Calculated properties

Within r²SCAN, AgLiKF6 (No. 5) is found to have an effective mass of holes at 3° to the a-axis of 9.5 m_0 and an effective hole mass parallel to b of 33 m_0.